Computed values

Gd3RbNa2S6 [C2/m]
functional: PBEsol+SOC
remark: another spin order may be lower
magnetic moment: 20.86 μB per formula unit

I3 Ir1 Y3 [P21/m]
functional: r2SCAN+rVV10
magnetic moment: 0.00 μB per formula unit